{"compound": "Fe2CoRhP2", "space_group": "Pmc21", "method": "r²SCAN", "unit-cell volume (12 atoms) [Å³]": 136.4, "volume per atom [Å³]": 11.37}
{"compound": "D019 YAl3", "space_group": "P63/mmc", "method": "HSEsol", "unit-cell volume (8 atoms) [Å³]": 153.8, "volume per atom [Å³]": 19.23}
{"compound": "C2HgN2Te2", "space_group": "Cmce", "method": "r2SCAN+D3(BJ)", "unit-cell volume [Å³]": 684.3, "number of atoms in the cell": 28, "volume per atom [Å³]": 24.44}
{"compound": "B2 LiMg", "space_group": "Pm-3m", "method": "GGA-PBE", "unit-cell volume [Å³]": 40.38, "number of atoms in the cell": 2}
{"compound": "HfTi3Zn2", "space_group": "P-3m1", "method": "MACE-MPA-0 (machine-learned potential)", "unit-cell volume [Å³]": 101.8, "number of formula units Z": 1}
{"compound": "Ni2PdSc3", "space_group": "P4/mmm", "method": "vdW-DF3-opt1", "unit-cell volume [Å³]": 95.66, "number of atoms in the cell": 6}
{"compound": "CaLiCl3", "space_group": "Cmc21", "method": "PET-MAD-S 1.6+D3(BJ) (machine-learned potential)", "unit-cell volume (20 atoms) [Å³]": 440.3}
{"compound": "Ti2O3", "space_group": "C2/c", "method": "r2SCAN+U", "unit-cell volume [Å³]": 216.8, "number of atoms in the cell": 20}
{"compound": "Cd2Pb2SeTe3", "space_group": "Pmmm", "method": "r²SCAN", "unit-cell volume [Å³]": 241.4, "number of formula units Z": 1}
{"compound": "CdSe2O5", "space_group": "C2/c", "method": "r2SCAN+rVV10", "unit-cell volume [Å³]": 468.8, "number of formula units Z": 4, "volume per atom [Å³]": 14.65}
{"compound": "CrMnAl", "space_group": "I4mm", "method": "HISS", "unit-cell volume (6 atoms) [Å³]": 69.25}
{"compound": "LiCa2Fe2", "space_group": "C2/c", "method": "GGA-PBE", "unit-cell volume (20 atoms) [Å³]": 452.2}
{"compound": "Pd3Ta", "space_group": "Pm-3m", "method": "r²SCAN", "unit-cell volume [Å³]": 61.39, "number of atoms in the cell": 4, "volume per atom [Å³]": 15.35}
{"compound": "Cd2Zn", "space_group": "I4/mcm", "method": "PET-OMAD-S (machine-learned potential)", "unit-cell volume [Å³]": 227.6, "number of formula units Z": 4}
{"compound": "SnGa2CdAs4", "space_group": "I-42m", "method": "r2SCAN-L", "unit-cell volume [Å³]": 411.6, "number of formula units Z": 2}
{"compound": "La5AsS4", "space_group": "C2/m", "method": "r2SCAN+rVV10", "unit-cell volume [Å³]": 521.4, "number of formula units Z": 2, "volume per atom [Å³]": 26.07}
{"compound": "Pt3Pd5Mo4", "space_group": "C2", "method": "SevenNet-0 (machine-learned potential)", "unit-cell volume (Z = 2) [Å³]": 367.1}
{"compound": "Y(HSO4)3·H2O", "space_group": "P-1", "method": "r²SCAN", "unit-cell volume [Å³]": 492.4, "number of formula units Z": 2}
{"compound": "Sc4InAl", "space_group": "Amm2", "method": "HSE", "unit-cell volume [Å³]": 267.0, "number of formula units Z": 2}
{"compound": "IrTi2Si2", "space_group": "P4/mbm", "method": "TM", "unit-cell volume [Å³]": 144.1, "number of formula units Z": 2}
{"compound": "Al4Fe", "space_group": "I4/m", "method": "GGA-PBEsol", "unit-cell volume [Å³]": 138.1, "number of formula units Z": 2, "volume per atom [Å³]": 13.81}
{"compound": "MnCsAs", "space_group": "P4/nmm", "method": "GGA-PBE", "unit-cell volume (Z = 2) [Å³]": 226.4}
{"compound": "AlPd6Ti", "space_group": "P4/mmm", "method": "r²SCAN", "unit-cell volume (Z = 1) [Å³]": 117.0}
{"compound": "WTiN2", "space_group": "R-3m", "method": "GGA-PBEsol", "unit-cell volume (hexagonal axes) [Å³]": 115.3, "number of atoms in the cell": 12}